First-principles data

Within r²SCAN+rVV10, melt-quenched amorphous Sn₀.₄₈Zn₀.₃₇Ge₀.₁₅O₁.₆₃ (remark: a learned potential made the glass) is found to have a mass density (ρ) of 6.09 g cm⁻³. Within DFT (r2SCAN), the 193Ir Mössbauer spectrum of Ti₂CoIr₉ in P4/mmm, No. 123 is found to have a site-averaged isomer shift δIS (rel. to Ir metal) of 0.62 mm/s. Ra₂AcAg₅S₆ in C2/m, No. 12 was studied in r²SCAN+rVV10, where its theoretical E_gap equals 1.8 eV. Within hybrid DFT (HSE06), the (11-1) surface of In3GaN4 in Cm (ending in In2N2 over InGaN2, from the bulk band edges) is found to have a surface ionisation energy of 5.2 eV. Within RPA+ on HSE06's orbitals, diffusion of interstitial Li in yttrium aluminum garnet (garnet, 1+ charge state) (remark: this method missed its lab check) is found to have a ΔEm for three-dimensional migration of 0.28 eV. The (010) surface of GaAl3P2Sb2 in Cm (10.3 Å film) was studied in hybrid DFT (HSE06), where its theoretical E_gap equals 1.4 eV. Within EAM (force field), Ta₅Mo₂ in C2/m, No. 12 is found to have a volume of 17 Å³/atom. EuGeS₃ in P1̄, No. 2 was studied in r²SCAN+rVV10, where its single-crystal elastic constant C11 equals 66.4 GPa, its single-crystal elastic constant C12 equals 18.8 GPa, its single-crystal elastic constant C13 equals 22.4 GPa, its single-crystal elastic constant C22 equals 62.3 GPa, its single-crystal elastic constant C23 equals 20.9 GPa and its single-crystal elastic constant C33 equals 74.4 GPa. Within DFT (r2SCAN), the 119Sn Mössbauer spectrum of Cu₂ZnSnSe₃S in P1, No. 1 is found to have an isomer shift (IS) at the Sn site relative to CaSnO₃ or SnO₂ of 1.85 mm/s, a Mössbauer quadrupole splitting of tin of -0.14 mm/s, a Vzz at the Sn nucleus of 1.69 ×10²¹ V/m² and an asymmetry parameter of the electric field gradient at Sn of 0.12. Within SevenNet-l3i5 (machine-learned potential), LiSr₂NSe in P4/mmm, No. 123 is found to have a lowest zone-center optical phonon frequency (negative if imaginary) of 64.46 1/cm. Ba₂CoKN in P4/mmm, No. 123 was studied in DFT-PBEsol, where its volume equals 26 Å³/atom. Er₂CTe in R3̄m, No. 166 was studied in r²SCAN+rVV10, where its rigidity modulus equals 67 GPa and its elastic modulus (E) equals 164 GPa. Within DFT (r2SCAN), Pd₂CuGa₈ in C2/m, No. 12 is found to have a n(Ga 4p) per atom summed over filled states of 2.0 and a centroid of the occupied Ga 4p PDOS (EF = 0) of -4.13 eV. The 119Sn Mössbauer spectrum of Sn4OS3 in Pmn21 was studied in r²SCAN+rVV10, where its mean isomer shift δ with respect to CaSnO₃ or SnO₂ equals 3.07 mm/s. Within DFT (r2SCAN), MnZrN₂ in P3m1, No. 156 is found to have a calculated density of 5.79 g cm⁻³, a ΔE vs. competing phases of 9 meV per atom and a cohesive energy (E_coh) of 5.91 eV per atom. TiPd₂Cu₂ in C2/m, No. 12 was studied in DFT (r2SCAN), where its colour parameter L* equals 79, its CIELAB a* (+ red, − green) equals 0.00, its CIE b* equals -1 and its chroma (C*ab) equals 1. nickel(III) sulfide in R3̄c, No. 167 was studied in DFT (r2SCAN) (remark: The state that began with all its spins parallel has lost its moments, and lies 9.3 meV per spin above this order in r2SCAN, which is far less than parallel spins do in the model. So its spins don't follow the model, and none of these values can be relied on), where its bandwidth of the spin-wave dispersion equals 192 meV. ScMn2Al in P4mm was studied in DFT (r2SCAN), where its small-sphere absorption in water over the 400–700 nm range equals 18 μm²/μm³ and its small-sphere absorption in water over the 700–1350 nm range equals 4.5 μm²/μm³. Within r²SCAN with HSE06 band edges, H at an interstitial site in Y₄Hf₃O₁₂ in P1̄, No. 2 (in the growth environment that most promotes this defect) is found to have a formation energy with the Fermi level at midgap of 1.12 eV. Ba2RhNpS6 in C2/m was studied in DFT (r2SCAN), where its normalized first moment of the occupied Np 5f projected density of states about the VBM equals -1.16 eV, its n(S 3p) per atom summed over filled states equals 4.7 and its normalized first moment of the occupied S 3p projected density of states about the VBM equals -2.42 eV. (C₄H₄N₂)(C₂I₂F₄) in P1̄, No. 2 was studied in r²SCAN with spin–orbit coupling, where its spin splitting ΔEVB equals 0.00 meV, its linear spin-splitting coefficient for holes equals 0.00 eV Å, its spin splitting of the conduction band equals 0.00 meV and its SOC-induced spin-splitting parameter α (conduction band) equals 0.00 eV Å. Within DFT (r2SCAN), ZrTiAg in I4mm is found to have a lowest zone-center optical phonon frequency (negative if imaginary) of 122.1 1/cm. melt-quenched amorphous Ge₂₃P₇Sb₃₁Se₃₉ was studied in r²SCAN+rVV10 (remark: a learned potential made the glass), where its mass density (ρ) equals 5.18 g cm⁻³. Within DFT (r2SCAN), OsSbAs in Pmn2₁, No. 31 is found to have an average electron effective mass of 0.75 m_0. Within r²SCAN+rVV10 with HSE06 band edges, Te-site I in TlAgTe in Pnma, No. 62 (in the growth environment that most promotes this defect) is found to have a formation energy with the Fermi level at midgap of 0.72 eV. LaPd3Ga in Imma was studied in DFT (r2SCAN), where its Vzz at the La nucleus equals -1.37 ×10²¹ V/m², its asymmetry parameter of the electric field gradient at La equals 0.90, its La NQCC (absolute value) equals 6.85 MHz, its highest pure quadrupole resonance frequency of lanthanum equals 1.34 MHz, its Vzz at the Ga nucleus equals -9.86 ×10²¹ V/m² and its asymmetry parameter of the electric field gradient at Ga equals 0.13. Sr₄MnTiO₈ in Cmmm, No. 65 was studied in r²SCAN+U shifted to the HSE06 gap, where its static index of refraction (electronic only) equals 2.10, its electronic dielectric constant equals 4.42, its refractive index n (λ = 589 nm) equals 2.18, its zero-frequency electronic birefringence Δn(0) equals 0.034, its birefringence at a wavelength of 589 nm equals 0.035 and its Abbe coefficient equals 19. The (111̄) face of ZrMoO₄ in P2/c, No. 13 was studied in DFT (r2SCAN), where its workfunction equals 4.2 eV. LaMg₂Bi₂ in P3̄m1, No. 164 was studied in r²SCAN+rVV10, where its magnetization M equals 0.0 μB per atom. The 193Ir Mössbauer spectrum of SrIrGa in C2/m, No. 12 was studied in DFT (r2SCAN), where its Ir Mössbauer shift δ (w.r.t. Ir metal) equals 1.37 mm/s. Within rSCAN, Hf₂NbSb in P4/mmm, No. 123 (remark: doubtful: it includes the strain energy of another functional's geometry) is found to have an enthalpy of formation of -0.4 eV per atom. Within r²SCAN with HSE06 band edges, interstitial O in LaTa₃O₉ in Pnma, No. 62 (in the growth environment that most promotes this defect) is found to have a formation energy with the Fermi level at midgap of 1.06 eV.